Simulation summary

HSEsol run on W2MoSi in Ama2 finished: unit cell volume = 229.9 Å³, number of formula units Z = 4
r2SCAN+rVV10 run on MgSnAsP in I2_12_12_1 finished: volume of the conventional unit cell = 416.3 Å³, number of formula units Z = 4, volume per atom = 26.02 Å³